DFT results

Compound	Symmetry	Case	Theory	Result
Ba3Mg3Sb2AsH3	R3	-	TM	mh* (harmonic average over directions) 0.518 mₑ
MgAl2O4 spinel	Fd-3m	-1.5% biaxial strain in the (110) plane, other dimensions held	DFT-PBEsol	mh* (harmonic average over directions) 2.064 mₑ; E_strain 6.815 meV/atom; direction-averaged in-plane stress σip (positive for tension) -7.399 GPa